r2SCAN meta-GGA gives Cu4Si4Sr3 (Immm) an unscreened Drude plasma energy of 3.92 eV, a minimum principal-axis bare plasma energy ħω_p,min of 3.21 eV, a lowest plasmon energy ħω_pl of 13.44 eV, a −ε1/ε2 at 633 nm of 0.14, a percentage of solar radiation absorbed by an opaque slab of 46 % and a luminous transmittance of a 10 nm thick film of 43 %.

r2SCAN meta-GGA predicts that melt-quenched amorphous As2Se3 (remark: a learned potential made the glass) has a static dielectric constant εs of 13.05 and an electronic dielectric constant ε∞ of 8.25.